Calculations on YNiSb [P6$_{3}$mc] with r²SCAN yield a conventional cell volume of 122.7 Å³, a number of formula units Z of 2 and a volume per atom of 20.45 Å³.